Simulation summary

Calculations on monoclinic As6HfSc2Sr3 [C2/m] with r²SCAN+rVV10 yield a density of states at the Fermi level with spin-orbit coupling of 0.41 per eV per atom.

Calculations on W8Ru6CoNi [Cmmm] with r2SCAN meta-GGA yield a calculated band gap of 0.0 eV.

Calculations on a H_i center in monoclinic CuNb3O8 [P21/c] (in the growth that favours it most) with r²SCAN with HSE06 band edges (remark: further charges may be stable) yield an energy of formation for net charge +1 with the electron chemical potential at the VBM of 0.16 eV and an energy of formation for net charge -1 with the electron chemical potential at the VBM of 3.79 eV.

Calculations on Na2SnBr5 [Cmcm] with r²SCAN+rVV10 yield a ratio of absorption cross-section to particle volume for a small sphere suspended in water at wavelengths of 400 to 700 nm of 4.5 μm²/μm³ and a ratio of absorption cross-section to particle volume for a small sphere suspended in water at wavelengths of 700 to 1350 nm of 2.5 μm²/μm³.

With r²SCAN+U, we obtain for monoclinic CaFe2LaO6 [P21/m] a spin polarisation of the current of 100 %.

Calculations on the Au_Si-C_i associate in c-Si with HSE06 hybrid DFT (remark: Au_Si–C_i(+1) can rearrange into a lower defect; Au_Si–C_i can rearrange into a lower defect; shallow levels aren't counted) yield a highest stable charge state q_max of 1 e.

Calculations on LiTl2PdF6 [I4/mmm] with r2SCAN meta-GGA yield a hole effective mass in the ab plane of 22 m₀ and a mh* (∥ c) of 17 m₀.

With r2SCAN meta-GGA, we obtain for YbPtAl [Pnma] an average Yb Bader charge of 1.41 e, an average Pt Bader charge of -2.95 e and an average Al Bader charge of 1.54 e.

With r2SCAN meta-GGA, we obtain for tetragonal Hf3Ni4Sb4 [I-42m] a highest infrared-active longitudinal optical mode frequency of 250 1/cm.

Calculations on the (0001) surface of Mo2Se3S [P-6m2] (ending in Se over Mo, Se and S, from the bulk band edges) with r²SCAN+rVV10 yield a surface EA of 4.8 eV.

With r²SCAN shifted to the HSE06 gap, we obtain for orthorhombic AsMgNaO4 [Pnma] an E_onset (direct absorption, α = 1/μm) of 5.93 eV, a calculated absorption onset energy minus bandgap of 0.30 eV, an E_onset (direct absorption, α = 10/μm) of 6.61 eV, a direct absorption coefficient at 589 nm of 0.00 per μm and an ideal solar cell efficiency η (thickness L = 0.5 μm, direct absorption) of 0.0 %.

Calculations on tetragonal Al9Cu2La [I41/amd] with r2SCAN meta-GGA yield a calculated band gap of 0.0 eV.